Calculated properties

Ag4P2S7 [C2/c, #15], p-type transport
functional: r2SCAN+SOC
peak τ-scaled power factor σS²/τ at 300 K: 7.6 ×10¹⁰ W/(m K² s)
peak τ-scaled power factor σS²/τ at 600 K: 13 ×10¹⁰ W/(m K² s)

Br10O4Pb9 (100) [P4/n, #85], Pb termination above Br
functional: r2SCAN+rVV10
E_surf: 0.40 J/m^2

Ba3SeF3 [R-3]
functional: r2SCAN+rVV10 shifted to the HSE06 gap
calculated offset of the absorption onset above the band gap: 0.10 eV
direct optical absorption onset E_onset at 10 μm⁻¹: 1.22 eV
589 nm absorption coefficient due to k-conserving transitions: 25 per μm
ideal solar conversion efficiency of a 0.5 micron thick PV cell without phonon-assisted absorption: 28.3 %

CaCd12Mg3Te16 (211) [I-43m, #217]
functional: r2SCAN
E_surf: 0.45 J/m^2

Ba2CuLi [P63/mmc, #194]
functional: vdW-DF3-opt2
cell volume per atom: 36.9 Å^3/atom

NiAgIr6 [P4/mmm]
functional: r2SCAN
bulk modulus B0: 298 GPa

LiF [Fm-3m]
functional: DD-r2SCANH
DD-r2SCANH minimum direct gap minus fundamental gap: 0.00 eV

ScPdCuSi2 [I-4m2]
functional: r2SCAN
average interband contribution to Im(ε) in the 800–2500 nm range: 25

Bi2Ir2Zr5 [Cmce, #64]
functional: r2SCAN
L* value: 74
redness (a*): 2
CIELAB b*: 1
chroma C*: 2

FeLaO4Sr [I4mm, #107]
functional: r2SCAN+U shifted to the HSE06 gap
ordinary index no at 589 nm (E ⊥ c): 2.17
refractive index nc at 589 nm: 2.16

Al2Pd5Ti [I4/mmm, #139]
functional: r2SCAN
cell volume per atom: 14.5 Å^3/atom

AuSc2Zn3 [Fmmm, #69]
functional: r2SCAN
unscreened Drude plasma energy: 4.69 eV
smallest principal Drude plasma energy ħω_p: 3.89 eV
lowest plasmon excitation energy: 6.99 eV
quasi-static Q_LSPR (−ε1/ε2) at 633 nm: 0.46
solar-weighted absorptance of an optically thick sample: 40 %
daylight transmittance of a 10 nm film: 36 %

ZrIr2Zn [P4/mmm], -1.5% biaxial strain in the (110) plane
functional: HSE12s
cell volume per atom: 15.1 Å^3/atom

NiPd2Pt [P4mm, #99]
functional: r2SCAN
unscreened Drude plasma energy: 6.56 eV
smallest principal Drude plasma energy ħω_p: 5.83 eV
quasi-static Q_LSPR (−ε1/ε2) at 633 nm: 1.0
solar-weighted absorptance of an optically thick sample: 24 %
daylight transmittance of a 10 nm film: 23 %
width of the energy range where the principal components of Re ε differ in sign: 0.00 eV

CdIr2Y2 [Immm, #71]
functional: LAK
DOS within ~0.2 eV of EF: 0.543 states/eV per atom

CaIn2P2 [P63/mmc, #194]
functional: r2SCAN
energy above the convex hull: 0.0 meV atom⁻¹
cohesive energy of the solid: 3.51 eV atom⁻¹
mass density: 4.44 g/cc